formula, symmetry, case, method, remark, result
Al3InSb4, "P-43m, No. 215", electrons as charge carriers, HSE06 with spin–orbit coupling, -, thermoelectric power at 600 K and a carrier density of 1e+18 cm⁻³ -494 μV/K; thermoelectric power at 600 K and a carrier density of 1e+19 cm⁻³ -304 μV/K; thermoelectric power at 600 K and a carrier density of 1e+20 cm⁻³ -168 μV/K; thermoelectric power at 600 K and a carrier density of 1e+21 cm⁻³ -99 μV/K
SiO2(100) (P4_12_12) on top of cubic CaSe(100), -, -, r²SCAN+rVV10, -, shortest film–substrate distance 2.21 Å
CrAgF4, "P2_1/c, No. 14", "(10-1) surface plane, terminated by F over F and AgCr, from the bulk band edges", HSE06 hybrid DFT, -, surface electron affinity (EA) 4.0 eV
AgPd5Si, "P4/mmm, No. 123", -, r²SCAN+rVV10, -, shear elastic modulus 54 GPa; modulus of elasticity 147 GPa
SnPtS, "P2_13, No. 198", -, r2SCAN meta-GGA, -, calculated min. direct gap (incl. SOC) 1.15 eV
Ag2GeSe2S, "Cmc2_1, No. 36", -, HSE06 with spin–orbit coupling, -, undoped Seebeck coefficient at 600 K in the density-of-states scattering model -879 μV/K; undoped Seebeck coefficient at 900 K in the density-of-states scattering model -584 μV/K
D019 MoCo3, P63/mmc, -, r2SCAN meta-GGA, -, absorptive part of the interband relative permittivity at 0.5 eV 54; absorptive part of the interband relative permittivity at 0.75 eV 62; absorptive part of the interband relative permittivity at 1 eV 67; absorptive part of the interband relative permittivity at 1.25 eV 60; absorptive part of the interband relative permittivity at 1.5 eV 61; absorptive part of the interband relative permittivity at 2 eV 48
AuCu3Y4, "Pmm2, No. 25", -, r2SCAN meta-GGA, -, absorptive part of the interband relative permittivity at 0.5 eV 80; absorptive part of the interband relative permittivity at 0.75 eV 51; absorptive part of the interband relative permittivity at 1 eV 36; absorptive part of the interband relative permittivity at 1.25 eV 30; absorptive part of the interband relative permittivity at 1.5 eV 23; absorptive part of the interband relative permittivity at 2 eV 11
Na2S·5H2O, "Cmcm, No. 63", -, r²SCAN+rVV10, -, elastic constant C44 11.3 GPa; elastic constant C55 16.9 GPa; elastic constant C66 6.2 GPa
TiTa2HfN2, "Pm, No. 6", -, HSE06 hybrid DFT, -, average volume per atom 13 Å³/atom
Cd2SnSiN4, Pmn21, (010) surface, r2SCAN meta-GGA, -, surface ionization potential (IP) 4.7 eV
Ta2Tl4S11, "P-1, No. 2", -, r²SCAN+rVV10, -, elastic constant C44 8.2 GPa; elastic constant C55 11.0 GPa; elastic constant C66 12.5 GPa; elastic constant C14 -4.0 GPa; elastic constant C15 2.4 GPa; elastic constant C16 -1.9 GPa
wurtzite GaN, -, complex of a vacancy on the gallium sublattice and a calcium substitutional on gallium (V_{Ga}–Ca_{Ga}), HSE06 hybrid DFT, the host may rearrange around Ca_Ga–v_Ga(0); the host may rearrange around Ca_Ga–v_Ga(-1); Ca_Ga–v_Ga can rearrange into a lower defect, charge-state transition level (0/1-) referenced to the VBM 1.73 eV; charge-state transition level (0/1-) under the CBM 1.46 eV
Pb2ZnFeO6, "R3, No. 146", -, SOGGA, -, magnetic moment 0.4 μ_B/atom
Ni2GdAs2, "I4/mmm, No. 139", -, r2SCAN meta-GGA, -, free-carrier plasma energy without interband screening 4.01 eV; minimum unscreened plasma energy over polarizations 3.82 eV; energy of the lowest-lying plasmon 17.57 eV; −ε′/ε″ (633 nm) 0.06; solar absorptance of an opaque sample 45 %; VLT (10 nm film) 33 %
NiCo2PtGe4, "Pm, No. 6", -, LAK, -, average DOS within approximately ±0.4 eV of the Fermi level 0.295 states/eV per atom
tetragonal rutile SnO2, -, complex of a vacancy on the tin sublattice and a tantalum substitutional on tin (V_{Sn}–Ta_{Sn}), HSE06 hybrid DFT, Ta_Sn–v_Sn can rearrange into a lower defect; v_Sn can rearrange into a lower defect, "association energy ((Ta_{Sn}–V_{Sn}) (q = -2) from Ta_{Sn} (q = +1) + V_{Sn} (q = -3), positive means attraction) 2.75 eV"
Cu3AsS2Se2, "Fmm2, No. 42", +2.4% isotropic strain within the (100) plane, GGA-PBEsol, -, average volume per atom 20 Å³/atom
Mg4Na3KF12, "Pm, No. 6", -, r2SCAN meta-GGA, -, magnetic moment 0.0 μ_B/atom
La2RuZn16, R3m, -, r2SCAN meta-GGA, -, optical absorption per unit volume of a small spherical particle in water between 400 and 700 nm 15 μm²/μm³; optical absorption per unit volume of a small spherical particle in water between 700 and 1350 nm 3.9 μm²/μm³
ZnCa2SrN, "P4/mmm, No. 123", -, r²SCAN+rVV10, -, principal component of the electric field gradient at the nitrogen site -0.44 ×10²¹ V/m²; N quadrupolar asymmetry parameter ηQ 0.00; magnitude of e²qQ/h at the N site 0.219 MHz; N NQR frequency ν_NQR (highest line) 0.164 MHz
AuCu2Cs2Br6, "C2/m, No. 12", -, r²SCAN+rVV10, -, absorptive part of the interband relative permittivity at 0.5 eV 1.5; absorptive part of the interband relative permittivity at 0.75 eV 4.3; absorptive part of the interband relative permittivity at 1 eV 2.5; absorptive part of the interband relative permittivity at 1.25 eV 1.2; absorptive part of the interband relative permittivity at 1.5 eV 1.3; absorptive part of the interband relative permittivity at 2 eV 1.7
N2SeS2O2, "C2/c, No. 15", under an applied pressure of 0.5 GPa, GLLB-SC, -, calculated band gap 2.2 eV
GaInZnO4, "Cmcm, No. 63", tin substitutional on indium (Sn_{In}), r²SCAN with HSE06 band edges, -, charge-state transition level (1+/0) referenced to the VBM 2.72 eV; charge-state transition level (1+/0) under the CBM 0.02 eV
rutile RuO2(100) on top of monoclinic HgCdO2(11-1), -, -, r²SCAN+rVV10, this method failed a lab check: work of separation, W_sep 0.968 J m-2
MgCaSrP2, "Cmc2_1, No. 36", -, r²SCAN+rVV10, -, shear elastic modulus 34.2 GPa; modulus of elasticity 83.5 GPa; Poisson ratio (ν) 0.22; density ρ 2.89 g cm⁻³; B 47.2 GPa; universal elastic anisotropy index 0.81
Na2PtS2, Cmc21, -, r2SCAN meta-GGA, -, "phonon cutoff frequency 357 1/cm; ωLO,max at Γ 357 1/cm; average phonon frequency ⟨ω⟩ 185 1/cm; first-moment Debye temperature 355 K; largest phonon DOS gap 28 1/cm; zero-point energy correction 34.4 meV per atom"
Tl2CeGeS4, P2/m, -, r²SCAN+rVV10 shifted to the HSE06 gap, -, calculated onset–gap separation (E_onset − E_gap) 0.26 eV; photon energy hν at the 10 per micron onset of direct absorption 1.75 eV; direct optical absorption coefficient α at λ = 589 nm 6.1 per μm; ideal solar cell efficiency for a 0.5 μm thick absorber with direct absorption only 24.4 %
CdAg2SiTe2Se2, "C2, No. 5", "vacancy on the tellurium sublattice (V_{Te}), under the most favorable growth conditions for the defect", r²SCAN+rVV10 with HSE06 band edges, -, defect formation energy with EF halfway between the VBM and CBM 1.63 eV
InZnV4C2, "P-6m2, No. 187", -, r2SCAN meta-GGA, -, optical absorption per unit volume of a small spherical particle in water between 400 and 700 nm 13 μm²/μm³; optical absorption per unit volume of a small spherical particle in water between 700 and 1350 nm 4.8 μm²/μm³
GaHf4AsN2, "P-6m2, No. 187", -, r2SCAN meta-GGA, -, elastic constant C11 292 GPa; elastic constant C12 97.0 GPa; elastic constant C13 124 GPa; elastic constant C33 309 GPa; elastic constant C44 137 GPa
SnCa3, "P6_3/mmc, No. 194", "(10-11) surface plane, film 8.2 angstroms in thickness", r2SCAN meta-GGA, -, average DOS within approximately ±0.2 eV of the Fermi level 0.908 states/eV per atom